Calculated properties

compound  space group  method  theoretical band gap E_g [eV]
Cr2Ir  Cmcm  DFT-HSE06  0.00